Computed values

According to r2SCAN+U, BeCr7O48Sr16W8 (space group I4/m, No. 87) has an average volume per atom of 12.0 Å³/atom.
According to LDA, C3Ge4PbSi6 (space group Cm, No. 8) has a DOS within ~0.4 eV of EF of 0.188 states/eV per atom.
According to PBEsol, Ba3SSe2 (space group P-3m1, No. 164) has an elastic constant C13 of 31.33 GPa, an elastic constant C33 of 63.85 GPa, an elastic constant C44 of 32.68 GPa, a Poisson's ratio νH in the Hill approximation of 0.263, a longitudinal sound velocity vl (polycrystalline) of 3.879 km s⁻¹ and a polycrystalline transverse sound velocity of 2.200 km s⁻¹.
At the HSE06 level, a pair made of a germanium atom occupying an indium lattice site and a nitrogen atom occupying an oxygen lattice site in bixbyite In2O3 (space group Ia-3, No. 206) shows a binding energy Eb (Fermi level in the middle of the gap, energy released on pairing) of 0.42 eV, a binding energy Eb (Fermi level at the conduction band minimum, energy released on pairing) of 0.60 eV and a binding energy Eb (neutral pair from neutral constituents, energy released on pairing) of 1.28 eV.
At the PET-OMAD-S (machine-learned potential) level, Ga6InP7 (space group R3m, No. 160) shows an isotropic shear modulus μ (Hill approximation) of 41.63 GPa, a VRH Young's modulus of 105.6 GPa, an elastic constant C11 of 138.9 GPa, an elastic constant C12 of 47.09 GPa, an elastic constant C13 of 39.17 GPa and an elastic constant C33 of 153.5 GPa.
At the rSCAN level, InPdSb (space group P4/nmm, No. 129) shows a DOS within ~0.2 eV of EF of 0.402 states/eV per atom.
According to PBEsol, Hg2ZnSeTe2 (space group Imm2) (-2.4% uniaxial strain along [100]) has a lowest zone-center optical phonon frequency (negative if imaginary) of 17.09 cm-1.
At the r2SCAN+U level, RbTl2NpF8 (space group I-4m2) shows a magnetic polarization J of 0.10 T.
At the r²SCAN level, CuAl2-type BCr2 (remark: has imaginary modes; without LO-TO splitting) shows a highest Γ-point phonon frequency of 671 cm-1.
At the r2SCAN with HSE06 band edges level, Mg on Zn's site in Mg2ZnN2 (space group I4/mmm) (in equilibrium with the phases into which the crystal would decompose) (remark: further charges may be stable) shows a defect formation energy at the valence band maximum (q = 0) of 1.39 eV.
At the HSE06 level, GdO16RbSn12Sr2 (space group P3, No. 143) shows a calculated lowest direct bandgap of 2.42 eV.
According to SevenNet-0 (machine-learned potential), K2O5Ti2 (space group C2/m, No. 12) has an average volume per atom of 16.2 Å³/atom.
According to r²SCAN, La2Ni4PdGe3 (space group P-4m2) has a magnitude of the Pd quadrupole coupling constant of 79.9 MHz and a highest pure quadrupole resonance frequency of palladium of 24.0 MHz.
According to PBEsol, AlMn2Si (space group I4/mmm, No. 139) (alternating spin-up and spin-down (001) planes) has a cell length a of 3.771 Å, a cell parameter along the c axis of 6.698 Å, a calculated density of 5.751 g/cc and a mean NN distance of 2.516 Å.
At the r2SCAN shifted to the HSE06 gap level, Cd2Cs3F9Sr (space group P-3m1, No. 164) shows a direct optical absorption onset E_onset at 1 μm⁻¹ of 7.06 eV, a calculated energy difference ΔE (absorption onset minus band gap) of 0.63 eV, a direct optical absorption onset E_onset at 10 μm⁻¹ of 7.75 eV, a 589 nm absorption coefficient due to k-conserving transitions of 0.00 per μm and a η_max of an ideal 0.5 μm thick solar cell (direct transitions only) of 0.0 %.
According to r²SCAN, CuAlTeSe (space group I212121) (at 300 K) has an a-axis phonon thermal conductivity κph of 4.7 W m-1 K-1, a LTC along the b-axis of 4.9 W m-1 K-1 and a lattice thermal conductivity κl in the c direction of 5.0 W m-1 K-1.